First-principles data

According to r²SCAN, MgNNi2Pd in P4/mmm has an E_hull of 66 meV atom⁻¹, a cohesive energy of the solid of 4.25 eV per atom, a D(E_F) of 0.55 per eV per atom, a bare electronic specific heat coefficient γ of 6.45 mJ/(mol K²) and a mass density of 7.49 g cm⁻³.
According to r²SCAN, NiPtRhSn in F-43m has an E_hull of 87 meV atom⁻¹, a cohesive energy of the solid of 5.00 eV per atom, a D(E_F) of 0.80 per eV per atom, a bare electronic specific heat coefficient γ of 7.56 mJ/(mol K²), a mass density of 13.26 g cm⁻³ and a DFT+SOC formation energy of -0.230 eV per atom.
According to r²SCAN, BaAgAuGa2 in Imm2 has an E_hull of 29 meV atom⁻¹, a cohesive energy of the solid of 3.29 eV per atom, a D(E_F) of 0.34 per eV per atom, a bare electronic specific heat coefficient γ of 4.05 mJ/(mol K²), a mass density of 8.32 g cm⁻³ and a DFT+SOC formation energy of -0.494 eV per atom.
According to r2SCAN+rVV10, AgBi4La2Rh in P-4m2 has an E_hull of 85 meV atom⁻¹, a cohesive energy of the solid of 4.11 eV per atom, a D(E_F) of 0.61 per eV per atom, a bare electronic specific heat coefficient γ of 11.44 mJ/(mol K²), a mass density of 10.08 g cm⁻³ and a DFT+SOC formation energy of -0.639 eV per atom.